compound & symmetry & functional & energy above hull [meV/atom] & cohesive energy [eV/atom] & states at Fermi level [per eV per atom] & unenhanced Sommerfeld coefficient [mJ/(mol K²)] & density [g/cm³] & formation energy with spin-orbit coupling [eV/atom] \\
\hline
Am$_2$Ru$_2$O$_7$ & #227 & r2SCAN & 2 & 5.54 & 0.19 & 4.8 & 9.74 & -2.206 \\